First-principles data

- NaOsF6 [No. 225]: r2SCAN meta-GGA cohesive energy E_c including the spin-orbit interaction 4.12 eV per atom
- Hf2ON2 [No. 1]: r2SCAN meta-GGA cohesive energy E_c including the spin-orbit interaction 7.35 eV per atom
- CaPtIrO6 [No. 163]: r2SCAN meta-GGA cohesive energy E_c including the spin-orbit interaction 4.74 eV per atom
- Rb2PtF6 [P-3m1]: r2SCAN meta-GGA cohesive energy E_c including the spin-orbit interaction 3.73 eV per atom